With r²SCAN with spin–orbit coupling, we obtain for conduction-band electrons in Ag5(PO4)F2 [Amm2, orthorhombic] (remark: The undoped crystal's own electrons and holes change the coefficient by 10 μV/K or more up to 10¹⁹ per cm³ at 600 K and up to 10¹⁹ at 900 K, and the second set's often at heavier doping and lower temperature too. Those values hang on the gap, and on giving electrons and holes the same relaxation time. r2SCAN usually makes a gap too narrow. HSE06 gives these bands a gap of 1.47 eV) a Seebeck coefficient at 600 K and a carrier concentration of 1e+18 cm⁻³ of -206 uV/K, a Seebeck coefficient at 600 K and a carrier concentration of 1e+19 cm⁻³ of -258 uV/K and a Seebeck coefficient at 600 K and a carrier concentration of 1e+20 cm⁻³ of -118 uV/K.
Calculations on Ba2Cu4Sb3As [P-4m2, tetragonal] with DFT-r2SCAN yield a ρ × λ (worst axis) of 61.0 ×10⁻¹⁶ Ω m².